Simulation summary

With r²SCAN, we obtain for the (001) PdCd7Hg8O16 surface (P21/c, No. 14) a surface energy of 0.4 J/m2.

With r²SCAN, we obtain for Pt12TaMg3 (P4/mmm, No. 123) a permittivity at 633 nm (ε1) of -0.34 and a permittivity at 633 nm (ε2) of 42.

With SevenNet-l3i5 (machine-learned potential), we obtain for C7H6N2O8 (C2, No. 5) (remark: doubtful: it includes the strain energy of another functional's geometry) a formation energy of -0.5 eV/atom.

Calculations on vanadium monoboride (Pnma, No. 62) with r²SCAN yield an interband ε2 (0.5 eV) of 57, an interband ε2 (0.75 eV) of 51, an interband ε2 (1 eV) of 42, an interband ε2 (1.25 eV) of 34, an interband ε2 (1.5 eV) of 29 and an interband ε2 (2 eV) of 22.

With r²SCAN, we obtain for Li10B14O25Cl2 (F23) a formation energy of -2.6 eV/atom.

With r²SCAN+U, we obtain for MnK2Cl4F2 (C2/m, No. 12) a magnetic moment of 0.0 μB/atom.

With r²SCAN with HSE06 band edges, we obtain for a Mg_Ga center in Ga3O7P (R3m, No. 160) (remark: further charges may be stable) an emission width at 300 K (electron capture at charge 0) of 0.75 eV.

Calculations on the SrTiO3/PbZr0.5Sn0.5O3 heterojunction, coherently strained to (001)-oriented KTaO3 with a dielectric-dependent hybrid + SOC yield a hole barrier from the first layer into the second of -0.360 eV, a computed first layer's gap of 3.371 eV and a computed second layer's gap of 3.101 eV.